| compound | symmetry | theory | result |
|---|---|---|---|
| B2 RuV | - | PET-OMat-S (machine-learned potential) | conventional cell volume (2 atoms) 27.16 Å³; volume per atom 13.58 Å³ |
| tetragonal AlRuY2 | P4/mmm | revTPSS | conventional cell volume (Z = 1) 84.97 Å³ |